## CaCu₃Se₃ [R3̄]
r2SCAN meta-GGA results
zz component of the Ca electric-field-gradient tensor in its principal axis system: -0.36 ×10²¹ V/m²
asymmetry parameter of the electric field gradient at Ca: 0.00
magnitude of the Ca quadrupole coupling constant: 0.358 MHz
highest-frequency Ca NQR line: 0.077 MHz
zz component of the Cu electric-field-gradient tensor in its principal axis system: 0.80 ×10²¹ V/m²
asymmetry parameter of the electric field gradient at Cu: 0.90

## Cu₂Al₂TeS₃ [C2], hydrogen interstitial (Hᵢ), at the allowed chemical potentials that minimize its formation energy
r2SCAN with HSE06 band edges results
formation energy (charge +1, Fermi level at VBM): 0.87 eV
formation energy (charge 0, Fermi level at VBM): 1.73 eV
formation energy (charge -1, Fermi level at VBM): 2.94 eV

## SnSb₂Te₄ [R3̄m], temperature: 600, bands: hse06, doping: 19
r2SCAN's bands fitted to HSE06's (with spin-orbit coupling) results
HSE06+SOC band gap of the bands used (negative for band overlap): 0.12 eV

## Ni₅Ge₃(0 0 1) slab [C2/c], a half-occupied layer of Ge termination above Ni
r2SCAN meta-GGA results
mean in-plane tensile surface stress: 2.0 N/m